DFT results

- Pb2TaSnO6 (P4/mmm): DFT (r2SCAN) volume of the unit cell (Z = 1) 138.0 Å³